First-principles data

Calculations on trigonal CdZn<sub>5</sub>S<sub>5</sub>Se (P3m1) with Stillinger-Weber (force field) yield a unit-cell volume of 253.4 Å³ and a number of atoms in the cell of 12.

With PET-OMat-S (machine-learned potential), we obtain for L12 Ni<sub>3</sub>Pt a cell volume of 48.44 Å³ and a number of formula units Z of 1.

Calculations on monoclinic Zn<sub>2</sub>SiF<sub>8</sub> (C2/m) with HSE06 yield a volume of the unit cell of 243.4 Å³, a number of atoms in the cell of 22 and a volume per atom of 11.07 Å³.

Calculations on tetragonal MnCoGa (I4mm) with rMS-RPBEl yield a cell volume (Z = 2) of 77.09 Å³.

With r2SCAN+U, we obtain for monoclinic Rb<sub>2</sub>U<sub>3</sub>WO<sub>12</sub> (C2/m) a unit-cell volume of 663.1 Å³, a number of formula units Z of 2 and a volume per atom of 18.42 Å³.

Calculations on CoAgCu2 (P2) with PBEsol yield a volume of the unit cell of 100.4 Å³ and a number of formula units Z of 2.

With r2SCAN+D3(BJ), we obtain for monoclinic MoWS<sub>2</sub>Se<sub>2</sub> (P2/m) a unit cell volume (12 atoms) of 230.9 Å³ and a volume per atom of 19.25 Å³.

With r2SCAN, we obtain for tetragonal Sn<sub>2</sub>GeSi (I-42d) a unit cell volume (16 atoms) of 447.4 Å³.

With PET-OMAD-S (machine-learned potential), we obtain for orthorhombic CuGaSTe (I2<sub>1</sub>2<sub>1</sub>2<sub>1</sub>) a unit cell volume of 356.9 Å³, a number of atoms in the cell of 16 and a volume per atom of 22.31 Å³.

With r2SCAN, we obtain for monoclinic Li<sub>4</sub>CrO<sub>5</sub> (C2/c) a volume of the unit cell (Z = 4) of 376.0 Å³.

With PBEsol, we obtain for orthorhombic Y<sub>4</sub>OS<sub>3</sub> (Cmmm) a volume of the unit cell (Z = 2) of 298.9 Å³.

Calculations on rhombohedral CaVN<sub>2</sub> (R-3m) with r2SCAN yield a cell volume (hexagonal axes, 12 atoms) of 130.4 Å³ and a volume per atom of 10.87 Å³.

With r2SCAN, we obtain for orthorhombic LaRhSn<sub>2</sub> (Cmcm) a cell volume of 398.7 Å³ and a number of formula units Z of 4.

Calculations on trigonal NaPF<sub>6</sub> (sodium hexafluorophosphate) (P-31c) with r2SCAN yield a cell volume of 199.4 Å³, a number of atoms in the cell of 16 and a volume per atom of 12.46 Å³.

With PBEsol, we obtain for Pt2AgTe3 (P-3m1) a unit cell volume (12 atoms) of 278.8 Å³.

With r2SCAN, we obtain for rock-salt holmium monosulfide a volume of the conventional unit cell (Z = 4) of 168.1 Å³ and a volume per atom of 21.02 Å³.